Computed values

Ir₆HfSc in P4/mmm, no. 123 was studied in DFT-r2SCAN, where its interband ε2 (0.5 eV) equals 58, its interband ε2 (0.75 eV) equals 45, its interband ε2 (1 eV) equals 50, its interband ε2 (1.25 eV) equals 46, its interband ε2 (1.5 eV) equals 25 and its interband ε2 (2 eV) equals 26.
Within DFT-r2SCAN, Zn₉Co₃Sc in C2/m, no. 12 is found to have a states at the Fermi level of 0.45 per eV per atom.
Within r2SCAN+rVV10, RbGeI₂Br in Cm, no. 8 is found to have a nearest neighbours (Ge–Br) of 2.49 Å, a nearest neighbours (Ge–I) of 2.80 Å and a nearest neighbours (Rb–I) of 3.99 Å.
The (112) surface of ZrPd2Cu in I4/mmm was studied in DFT-r2SCAN, where its surface energy equals 1.77 J/m2.
B2 MnNi in Pm-3m, no. 221 (+1.6% uniaxial strain along [110]) was studied in DFT-r2SCAN, where its magnetic moment equals 2.41 μB/atom.
ScIrSi in P-62m was studied in DFT-r2SCAN, where its interband ε2 (0.5 eV) equals 25, its interband ε2 (0.75 eV) equals 23, its interband ε2 (1 eV) equals 18, its interband ε2 (1.25 eV) equals 19, its interband ε2 (1.5 eV) equals 16 and its interband ε2 (2 eV) equals 17.
Within r2SCAN+rVV10, gamma-PdCl₂ in P2₁/c, no. 14 is found to have an elastic constant (C46) of -0.3 GPa.
Within DFT-r2SCAN, VTi₂Mg₃N₆ in P-1, no. 2 is found to have a calculated band gap of 0.18 eV.
Ir₆MnCr in P4/mmm, no. 123 was studied in r2SCAN with spin–orbit coupling, where its spin magnetisation equals 0.38 T.
Within DFT-HSE06, K₂Cs₂OBr₂ in I4/mmm, no. 139 (on the lattice of Cs2K2OI2) is found to have a calculated smallest direct gap of 2.432 eV.
P63/mmc AuSn(10-11) on P4/nmm BaHfN2(001) was studied in r2SCAN+rVV10, where its shortest distance across equals 2.02 Å.
Within DFT-HSE06, Li on Al's site next to S on N's site in wurtzite AlN in P63mc (remark: another spin is within 0.1 eV) is found to have a net spin moment (charge +2) of 3 μB.
Within DFT-r2SCAN, MnWTi in I4mm, no. 107 (+1% biaxial strain in the (110) plane) is found to have a strain normal to the (110) plane of -0.887 %.
Within DFT-r2SCAN, Pd₆GeBi in P4/mmm, no. 123 is found to have a plasma frequency of 3.45 eV, a rms Fermi velocity of 4.37 ×10⁵ m/s, a resistivity times mean free path of 19.4 ×10⁻¹⁶ Ω m², a lowest plasma frequency of 3.14 eV, a highest plasma frequency of 3.60 eV and a resistivity times mean free path along best axis of 17.6 ×10⁻¹⁶ Ω m².
MnFe2Ni8 in C2/m was studied in DFT-PBEsol, where its shortest distance from Fe to its first shell of neighbours equals 2.433 Å and its longest distance from Fe to its first shell of neighbours equals 2.545 Å.
Within DFT-r2SCAN, La2Cu2O5 in C2/m is found to have an isochoric specific heat at 298 K of 0.389 J/(g K).